{"formula": "Sn6Fe4Sc", "sg": "I-42m", "xc": "r2SCAN", "volume of the unit cell [Å³]": 440.7, "number of atoms in the cell": 22, "volume per atom [Å³]": 20.03}
{"formula": "Ga6InN4Sb3", "sg": "Cm", "xc": "r2SCAN", "volume of the unit cell [Å³]": 513.1, "number of formula units Z": 2, "volume per atom [Å³]": 18.33}
{"formula": "Ti2Ta3Ni13Te2", "sg": "P-4m2", "xc": "r2SCAN", "cell volume V [Å³]": 286.4, "number of atoms in the cell": 20}
{"formula": "cubic HgTe", "sg": "F-43m", "xc": "LDA", "volume of the conventional unit cell [Å³]": 265.5, "number of atoms in the cell": 8, "volume per atom [Å³]": 33.18}
{"formula": "Ga2Ir2YMg", "sg": "P-3m1", "xc": "r2SCAN", "conventional cell volume (6 atoms) [Å³]": 105.6}
{"formula": "HgRb4P2", "sg": "R-3m", "xc": "BEEF-vdW", "cell volume V (hexagonal axes, 21 atoms) [Å³]": 889.1}
{"formula": "In2BrI", "sg": "Amm2", "xc": "PBEsol", "cell volume V [Å³]": 258.8, "number of atoms in the cell": 8}
{"formula": "Mn2RuC6As6", "sg": "P-31m", "xc": "r2SCAN", "remark": "not the ground state", "unit-cell volume (15 atoms) [Å³]": 329.8}
{"formula": "TiNb2C3", "sg": "P-3m1", "xc": "PBE", "unit cell volume (6 atoms) [Å³]": 66.23}
{"formula": "AlB2-type HfB2", "sg": "P6/mmm", "xc": "r2SCAN+rVV10", "unit cell volume (3 atoms) [Å³]": 29.55, "volume per atom [Å³]": 9.850}
{"formula": "bcc Li", "xc": "HSE06", "unit-cell volume (2 atoms) [Å³]": 41.18, "volume per atom [Å³]": 20.59}
{"formula": "BaCaZr2O6", "sg": "Cmmm", "xc": "PBE", "conventional cell volume [Å³]": 287.5, "number of formula units Z": 2, "volume per atom [Å³]": 14.38}